| Compound | Symmetry | Method | Remark | Bulk modulus [GPa] | experimental value |
|---|---|---|---|---|---|
| Hf3NbCo8 | R3m | r2SCAN meta-GGA | - | 190 | - |
| Sc$_{11}$Ir$_{4}$ | #225 | r2SCAN meta-GGA | - | 107 | - |
| MgIr$_{2}$O$_{6}$ | #136 | r2SCAN meta-GGA | - | 227 | - |
| V$_{2}$CoNi$_{2}$Si$_{4}$ | #156 | PET-OMat-S (machine-learned potential) | - | 156 | - |
| NaErO$_{2}$ | #15 | r2SCAN meta-GGA | - | 109 | - |
| Sc$_{5}$Hf$_{5}$C$_{2}$N$_{8}$ | #65 | r2SCAN meta-GGA | - | 242 | - |
| gibbsite Al(OH)$_{3}$ | - | r2SCAN+rVV10 | - | 64 | Al(OH)3 (phase not stated): bulk modulus 49 GPa |
| Ni$_{4}$MgSb | #12 | DFT (PBEsol) | - | 156 | - |
| LiRhPdZn | #216 | HSE06 hybrid DFT | - | 129 | - |
| CoCu7 | Fm-3m | DFT (PBEsol) | not the ground state | 172 | - |
| Mg$_{4}$CoSn | #71 | r2SCAN meta-GGA | - | 50 | - |
| Ba$_{2}$NpO$_{5}$ | #15 | r2SCAN meta-GGA | - | 91 | - |
| Mg$_{16}$Al$_{13}$ | #8 | r2SCAN meta-GGA | - | 55 | - |
| ordered Ga$_{0.8}$Al$_{0.2}$Sb | #160 | r2SCAN+rVV10 | - | 56 | - |
| Y$_{2}$Se$_{3}$ | #15 | r2SCAN+rVV10 | - | 50 | - |
| Hf$_{2}$Pd$_{3}$Pt$_{3}$ | #47 | r2SCAN meta-GGA | - | 223 | - |